DFT results

[DFT (r2SCAN)] monoclinic Na3AlCr2Se6 in C2/m, No. 12: electron effective mass for density of states calculations = 2.3 m0, conduction band effective density of states N_c at 300 K = 8.9e+19 per cm³, spacing of the two lowest conduction bands in the spin channel of the CBM = 0.09 eV, opposite-spin CB edge relative to the overall CB minimum = 0.49 eV, effective mass of a hole (m*_h) = 1.2 m0, density of states effective mass of holes = 1.6 m0
[r²SCAN+rVV10] Rb3La2PrTe6 in C2/m: electron effective mass for density of states calculations = 1.4 m0, conduction band effective density of states N_c at 300 K = 4.2e+19 per cm³, energy separation to the next conduction band = 0.17 eV, effective mass of a hole (m*_h) = 0.72 m0, density of states effective mass of holes = 1.4 m0, valence-band effective DOS at 300 K = 3.9e+19 per cm³
[r²SCAN+U] triclinic Tl2Co(H2P2O7)2·2H2O in P-1, No. 2: electron effective mass for density of states calculations = 13 m0, conduction band effective density of states N_c at 300 K = 1.2e+21 per cm³, spacing of the two lowest conduction bands in the spin channel of the CBM = 0.51 eV, opposite-spin CB edge relative to the overall CB minimum = 0.64 eV, effective mass of a hole (m*_h) = 45 m0, density of states effective mass of holes = 11 m0
[r²SCAN+rVV10] triclinic C13H20N2O in P-1, No. 2: electron effective mass for density of states calculations = 12 m0, conduction band effective density of states N_c at 300 K = 1e+21 per cm³, energy separation to the next conduction band = 0.01 eV, effective mass of a hole (m*_h) = 7.4 m0, density of states effective mass of holes = 6.2 m0, valence-band effective DOS at 300 K = 3.9e+20 per cm³